First-principles data

We ran DFT-r2SCAN on the Mössbauer signal from 121Sb nuclei in FeSb$_3$(PO$_4$)$_4$ (No. 6) and found that its mean isomer shift against InSb is -8.40 mm/s.

When tetragonal MnV$_2$O$_4$ (No. 88) is calculated with r2SCAN+U, the nearest neighbours (V–O) is 2.00 Å and the nearest neighbours (Mn–O) is 2.04 Å.

When the (110) surface plane of LiBa$_4$Ir$_3$N$_6$ (lithium barium iridium nitride) (No. 229) is calculated with DFT-r2SCAN (remark: may be polar), the surface energy is 0.73 J/m2.

When P-3m1 MgCl2(0001) on Pnma Bi2S3(100) is calculated with r2SCAN+rVV10, the work of separation is 0.153 J/m², the shortest distance across is 3.27 Å and the interface dipole is -0.0429 eV.